| crystal | symmetry | theory | cell volume (20 atoms) [Å³] | volume per atom [Å³] |
|---|---|---|---|---|
| NaAgPdSe2 | Cmc21 | DFT-r2SCAN | 418.0 | 20.90 |